DFT (r2SCAN) gives Sr2RhGa6 (space group P-3m1) a worst-axis ρ_0λ of 19.4 ×10⁻¹⁶ Ω m². HISS predicts that NiRu2 (space group #189) has a calculated VBM–CBM gap of 0.00 eV. DFT (PBEsol) predicts that NbCsS2 (space group #187) has a C44 of 40.52 GPa, an isotropic Poisson ratio (VRH) of 0.241, a longitudinal wave speed c_L in a polycrystal of 4.998 km s⁻¹, a polycrystalline shear wave velocity of 2.921 km s⁻¹ and a Debye temperature from elastic wave velocities of 346.1 K. DFT (r2SCAN) predicts that Sc2VGaN (space group P4/mmm) has a volume of 15.4 Å³ per atom.